{"compound": "lithium manganese fluoride (LiMnF₅)", "space_group": "No. 59", "method": "r²SCAN with spin–orbit coupling", "Mn orbital magnetic moment (spin quantization axis along b) [μB]": -0.023}
{"compound": "InMoSbO₆", "space_group": "No. 102", "method": "DFT-r2SCAN", "average on-site force constant of In [N/m]": 279, "average on-site force constant of Mo [N/m]": 414, "average on-site force constant of Sb [N/m]": 501, "average on-site force constant of O [N/m]": 217}
{"compound": "Y₄PS₃", "space_group": "No. 139", "method": "DFT-r2SCAN", "ΔEf [eV/atom]": -2.22}
{"compound": "Si3Ge2Sn", "space_group": "I-4m2", "system": "at 3 GPa", "method": "DFT-PBEsol", "remark": "without LO-TO splitting", "ω_max(Γ) [cm⁻¹]": 472}
{"compound": "lanthanum nickel silicide (La₅Ni₂Si)", "space_group": "No. 140", "method": "DFT-r2SCAN", "unscreened Drude plasma energy [eV]": 2.39, "lowest bare plasma energy over all polarisations [eV]": 1.60, "lowest plasmon energy ħω_pl [eV]": 11.94, "plasmonic figure of merit −ε′/ε″ at 633 nm": 0.15, "solar absorptance at zero transmittance [%]": 38, "visible light transmittance of a 10 nm film [%]": 21}
{"compound": "scandium zirconium zinc carbide (Sc₂ZrZnC)", "space_group": "No. 123", "method": "DFT-r2SCAN", "real part of the dielectric function at 633 nm": 9.8, "ε″(633 nm)": 12}
{"compound": "intermetallic Y₂Au₂Pb", "space_group": "No. 136", "method": "DFT-r2SCAN", "V/N [Å³ per atom]": 23.9}
{"compound": "YPo", "space_group": "No. 225", "method": "r²SCAN+rVV10", "interband contribution to ε2 at 0.5 eV": 9.1, "interband contribution to ε2 at 0.75 eV": 5.2, "interband contribution to ε2 at 1 eV": 4.3, "interband contribution to ε2 at 1.25 eV": 3.7, "interband contribution to ε2 at 1.5 eV": 3.8, "interband contribution to ε2 at 2 eV": 2.9}
{"compound": "Ba2AgO6I", "space_group": "R-3", "system": "neutral Ba vacancy, 40-atom cell", "method": "DFT-r2SCAN", "remark": "doubtful: the moment doesn't fit the electron count, so bands are partly filled on this k-mesh", "total spin moment per cell [μB]": 0.741, "largest on-site spin moment [μB]": 0.086}
{"compound": "potassium dicyanamide", "space_group": "No. 14", "method": "DFT-HSE06", "computed bandgap [eV]": 5.01}
{"compound": "Nb₂PS₁₀", "space_group": "No. 18", "method": "r²SCAN+rVV10", "highest phonon frequency ω_max [cm⁻¹]": 624, "average phonon wavenumber [cm⁻¹]": 276, "Debye temperature ΘD based on the mean phonon frequency ⟨ω⟩ [K]": 530, "widest phononic band gap [cm⁻¹]": 50, "zero-point vibrational energy (ZPVE) [meV per atom]": 51.3, "specific isochoric heat capacity cv at T = 298 K [J/g·K]": 0.508}
{"compound": "Zn₄TeSe₃", "space_group": "No. 215", "system": "antisite Te on the Zn sublattice", "method": "DFT-HSE06", "(2+/+) thermodynamic transition level above the valence band edge [eV]": 0.41, "(2+/+) thermodynamic transition level below the conduction band edge [eV]": 1.72, "(+/0) thermodynamic transition level above the valence band edge [eV]": 0.71, "(+/0) thermodynamic transition level below the conduction band edge [eV]": 1.42, "(0/-) thermodynamic transition level above the valence band edge [eV]": 1.80, "(0/-) thermodynamic transition level below the conduction band edge [eV]": 0.33}
{"compound": "intermetallic Zr₃TiAg₂Cu₂", "space_group": "No. 107", "method": "EAM (force field)", "transverse acoustic velocity vT in polycrystalline form [km s⁻¹]": 2.022, "ΘD (elastic) [K]": 258.7}
{"compound": "Cs₂K(CO₃)₂", "space_group": "No. 12", "method": "DFT-r2SCAN", "partial DOS of C 2p states at EF per eV and C atom": 0.00, "partial DOS of O 2p states at EF per eV and O atom": 1.44}
{"compound": "intermetallic Au₃Ga", "space_group": "No. 140", "method": "DFT-HSE06", "computed bandgap [eV]": 0.00}
{"compound": "Mg4SSe3", "space_group": "Pmm2", "method": "PET-OMat-S+D3(BJ) (machine-learned potential)", "V/N [Å³ per atom]": 24.9}
{"compound": "Zn₄SSe₂Te", "space_group": "No. 25", "method": "PET-OMAD-S (machine-learned potential)", "V/N [Å³ per atom]": 22.9}
{"compound": "SrHfO3", "space_group": "R-3c", "method": "DFT-r2SCAN", "valence-band separation Ev1 − Ev2 [eV]": 0.04}
{"compound": "zirconium titanium selenide (ZrTiSe₄)", "space_group": "No. 10", "system": "-1% uniaxial strain along [010]", "method": "r²SCAN+D3(BJ)", "a-axis lattice constant [Å]": 6.101, "b lattice parameter [Å]": 3.633, "c lattice constant [Å]": 6.372, "density [g/cc]": 5.349, "mean nearest-neighbour (NN) spacing [Å]": 2.586, "d_min(Se–first shell) [Å]": 2.568}
{"compound": "crystalline TaWN₂ on a-HfSiO₄, with 7 O/nm² at the interface", "method": "r²SCAN with HSE06 band edges", "remark": "a learned potential made the glass; doubtful", "hole injection barrier [eV]": 3.191}
{"compound": "V₃Se₄S₂", "space_group": "No. 187", "method": "r²SCAN+rVV10", "ΔEf [eV/atom]": -0.90}
{"compound": "AgRhF5", "space_group": "C2/c", "method": "DFT-r2SCAN", "C46 [GPa]": 1.2}
{"compound": "2H-molybdenum disulfide", "system": "Ti dopant on a Mo site adjacent to a Mo vacancy", "method": "DFT-HSE06", "remark": "another spin is within 0.1 eV", "total magnetic moment in charge state 0 [μB]": 0, "total magnetic moment in charge state -2 [μB]": 0}
{"compound": "GaGeSi₃As", "space_group": "No. 19", "system": "(110) slab", "method": "DFT-r2SCAN", "remark": "may be polar", "surface formation energy [J m-2]": 1.14}
{"compound": "MoO₃(100)/SnTe(110) junction", "method": "r²SCAN+rVV10 with HSE06 band edges", "VBO (film − the substrate) [eV]": -3.27, "CBO (film − the substrate) [eV]": -0.319}
{"compound": "Sc2FeIn8", "space_group": "P4/mmm", "method": "DFT-r2SCAN", "bulk modulus K [GPa]": 66}
{"compound": "intermetallic YbSn", "space_group": "No. 123", "method": "r²SCAN+rVV10", "density [g/cc]": 9.37, "E_compound − E_competing phases [meV per atom]": -13, "E_coh per atom [eV/atom]": 3.63, "total density of states (TDOS) at EF [per eV per atom]": 0.61}
{"compound": "beta-gallium(III) selenide", "method": "DFT-r2SCAN", "remark": "signs depend on the cell's orientation", "r33^el [pm/V]": -6.12, "r21^el [pm/V]": -3.50, "r62^el [pm/V]": -3.40, "r23^el [pm/V]": 2.52, "r11^el [pm/V]": 3.15, "r42^el [pm/V]": 2.32}
{"compound": "Ni3InN", "space_group": "Pm-3m", "method": "DFT-r2SCAN", "Ni–N nearest-neighbor distance [Å]": 1.92, "Ni–In nearest-neighbor distance [Å]": 2.71}
{"compound": "BaAu(SeO₃)₂", "space_group": "No. 15", "method": "DFT-r2SCAN", "zz component of the Ba electric-field-gradient tensor in its principal axis system [×10²¹ V/m²]": -8.39, "Ba-site field-gradient asymmetry parameter": 0.24, "magnitude of CQ(Ba) [MHz]": 47.9, "highest pure quadrupole resonance frequency of barium [MHz]": 24.2, "zz component of the Se electric-field-gradient tensor in its principal axis system [×10²¹ V/m²]": -34.8, "Se-site field-gradient asymmetry parameter": 0.14}
{"compound": "indium gallium telluride (InGaTe₂)", "space_group": "No. 156", "method": "SOGGA11", "computed bandgap [eV]": 0.66}
{"compound": "titanium tantalum oxide (Ti₄Ta₅O)", "space_group": "No. 71", "method": "DFT-r2SCAN", "remark": "the magnetic order is undecided", "highest magnetic moment on any atom [μB]": 0.31, "saturation magnetization [T]": 0.00, "absolute value of the spin polarization at EF [%]": 0.00, "E(lowest non-FM order) − E(FM) [meV per magnetic atom]": -3}